Computed values

| Compound | Symmetry | Functional | Result |
|---|---|---|---|
| cubic Zr₄CuSe₄S₄ | F-43m | r2SCAN | cell volume 1249 Å³; number of formula units Z 4 |
| rhombohedral ZnHgMg₃S₅ | R3m | PET-MAD-S 1.6 (machine-learned potential) | conventional cell volume (hexagonal axes) 681.3 Å³; number of atoms in the cell 30 |